Calculated properties

monoclinic Ni1 Si1 Zr1 (P2_1/m, no. 11) was studied in r2SCAN, where its energy above hull equals 16 meV/atom, its cohesive energy equals 5.92 eV/atom, its states at Fermi level equals 0.32 per eV per atom, its unenhanced Sommerfeld coefficient equals 2.31 mJ/(mol K²) and its density equals 6.64 g/cm³.